Computed values

At the r²SCAN level, the (110) surface of La2C3 [I-43d] (ending in 2 C over C) shows an electron work function of 3.19 eV.

Experiment gives Co (hcp, P63/mmc) a work function of 5 eV. At the r²SCAN level, the (10-10) surface of Co [P6/mmm] (11.2 Å film) shows an electron work function of 4.64 eV.

According to HSE06, a (101) slab of Co5Si [#123] (film 5.0 angstroms in thickness) (remark: doubtful) has an electron work function of 4.15 eV.

At the rSCAN level, a (001) slab of SnV [#139] (film 7.4 angstroms in thickness) shows an electron work function of 4.55 eV.